Calculated properties

Ba2ZrHfO6 in Fm-3m, no. 225
functional: PET-OMat-S (machine-learned potential)
cell volume: 600.3 Å³
number of formula units Z: 4

Hf3ZrN in Pm
functional: r2SCAN
cell volume: 93.65 Å³
number of formula units Z: 1

Sc5Mg2Rh2Pt in P4/mbm, no. 127
functional: r2SCAN
cell volume (Z = 2): 407.6 Å³

Ru2CuNi in Pmm2, no. 25
functional: r2SCAN
cell volume: 49.58 Å³
number of atoms in the cell: 4

CuSn3O4 in Pmm2, no. 25
functional: PBE+D3(BJ)
cell volume (8 atoms): 137.3 Å³
volume per atom: 17.16 Å³

NdB6 in Pm-3m, no. 221
functional: BEEF-vdW
cell volume (Z = 1): 70.63 Å³

Li3MnSb2 in I-42d, no. 122
functional: r2SCAN
cell volume: 539.5 Å³
number of formula units Z: 4

Sr3MoO6 in P21/c, no. 14
functional: r2SCAN
cell volume: 295.5 Å³
number of formula units Z: 2
volume per atom: 14.77 Å³

Mo2CuB2 in Immm, no. 71
functional: MACE-MPA-0 (machine-learned potential)
cell volume (Z = 2): 106.1 Å³

Ta2CN in Amm2, no. 38
functional: r2SCAN+rVV10
cell volume (Z = 6): 280.5 Å³
volume per atom: 11.69 Å³

Y5Sb4Te in Immm, no. 71
functional: r2SCAN
cell volume: 596.6 Å³
number of atoms in the cell: 20
volume per atom: 29.83 Å³

Cs2Rb2HgO2 in P3m1, no. 156
functional: r2SCAN
cell volume: 225.6 Å³
number of atoms in the cell: 7
volume per atom: 32.23 Å³

CsKRhF6 in P3m1, no. 156
functional: SevenNet-0 (machine-learned potential)
remark: doubtful: it relaxed to a cell whose proportions differ from the given one's by over 8%
cell volume: 170.6 Å³
number of formula units Z: 1

Bi6GeTe10 in R-3m, no. 166
functional: r2SCAN+rVV10
cell volume (hexagonal axes): 1731 Å³
number of formula units Z: 3

Li2MgIn2 in R-3m, no. 166
functional: r2SCAN
cell volume (hexagonal axes, Z = 3): 297.0 Å³
volume per atom: 19.80 Å³

InGa4As2Sb3 in R3m
functional: PBEsol
cell volume (hexagonal axes): 819.7 Å³
number of atoms in the cell: 30
volume per atom: 27.32 Å³

TaNbO5 in Pm
functional: r2SCAN
cell volume: 96.61 Å³
number of formula units Z: 1
volume per atom: 13.80 Å³

Ce2NiRh3 in R-3m, no. 166
functional: r2SCAN
cell volume (hexagonal axes, Z = 3): 310.0 Å³
volume per atom: 17.22 Å³

ZnZr3N in Pmmm
functional: MACE-MPA-0 (machine-learned potential)
cell volume: 88.46 Å³
number of atoms in the cell: 5

ScAsS4 in P-1
functional: vdW-DF3-opt1
cell volume: 264.2 Å³
number of atoms in the cell: 12

Ag23InS8Br8 in C2, no. 5
functional: r2SCANh
cell volume (80 atoms): 1790 Å³

Na2La2Sb2O in Imm2, no. 44
functional: PBE
cell volume (14 atoms): 384.5 Å³

CoAs2O6 in P-31m, no. 162
functional: r2SCAN+U
cell volume (Z = 1): 89.46 Å³

CaLaAu2 in Fm-3m, no. 225
functional: PBEsol
cell volume (16 atoms): 389.3 Å³